Computed values

When tetragonal titanium aluminide (110) on monoclinic lithium orthotantalate (010) is calculated with r²SCAN+rVV10 (remark: this method failed a lab check: work of separation), the ideal work of separation (W_sep) is 1.46 J m-2.